crystal  symmetry  method  unit cell volume (20 atoms) [Å³]
orthorhombic BaSrTi2O6 (BST50)  Amm2  DFT (PBE)  258.4